CaGa₅ (space group Immm, orthorhombic) by r2SCAN => ε′(633 nm) -25, ε_2 at 633 nm 35
Ac3SbN2 (space group Cmcm) by HSE06 => calculated smallest direct band-gap energy E_g,dir 1.58 eV, calculated band gap with SOC 1.39 eV, calculated direct gap E_g,dir with spin-orbit coupling included 1.44 eV
BiN₂F₅ (space group Immm, orthorhombic) by r²SCAN+rVV10 and r²SCAN => α_e 5.86, effective longitudinal optical phonon frequency 32 meV
CaCo₄O₈ (space group C2/m, monoclinic) by HSE06 => calculated smallest direct band-gap energy E_g,dir 2.48 eV
Ti2RhGa (space group Cmmm) by r2SCAN => Ti–Ga nearest-neighbor distance 2.75 angstrom, Ti–Rh nearest-neighbor distance 2.75 angstrom
EuAl₂Cl₈ (space group P2/c, monoclinic) by r²SCAN+rVV10 and HSE06 => low-frequency dielectric constant 4.6
Rb₂PdBi₂ (space group Cmcm, orthorhombic) by HSE06 => calculated bandgap 0.83 eV
Pr₇MoNi₈Bi₈ (space group F-43m, cubic) by HSE06 => V/N 23.6 A^3/atom
Na₃LiNiSeO₆ (space group C2, monoclinic) by HSE06 => highest Ni on-site moment magnitude within atom-centered spheres 1.70 μ_B
CsCaSb (space group P4/nmm, tetragonal) by r²SCAN+rVV10 => conduction-band effective mass 0.51 m_0
PtSSe, free-standing 2D crystal by MS0 (remark: doubtful) => CBM depth below vacuum 4.17 eV
Si→Al substitution at the Sc₃Si₅(11-20)/Si(001) junction interface, 1.12×10¹⁴ cm⁻² by r2SCAN (remark: a nearly equal site gives another shift; an idealized interface; this method failed its lab check) => E_rel (Si site, Sc₃Si₅ interior, main interface site = 0) -0.16 eV
kutnohorite CaMn(CO₃)₂ by r²SCAN+U => maximum local magnetic moment 4.30 μ_B, saturation magnetisation μ_0M_s 0.00 T, energy by which FM order is favored over the best competing order -2 meV per magnetic atom
C₄H₆ClLiO₆ (space group P-1, triclinic), p-type carriers by HSE06 with spin–orbit coupling (remark: The holes are so heavy that they may hop rather than move in bands, which the calculation assumes) => peak thermoelectric power factor per relaxation time at 300 K 4.2 ×10¹⁰ W/(m K² s), peak thermoelectric power factor per relaxation time at 600 K 3.6 ×10¹⁰ W/(m K² s)
Fe₃Si (space group P6₃/mmc, hexagonal) by r2SCAN => saturation magnetisation μ_0M_s 1.82 T, spin polarization at the Fermi level -17 % [experimental value: Fe3Si (Fm-3m): saturation magnetisation = 1.24 T]
KCo₂O₄ (space group Pmmn, orthorhombic) by r²SCAN+U => convex hull distance ΔE_hull 0.0 meV atom⁻¹, crystallographic density D_x 4.27 g cm⁻³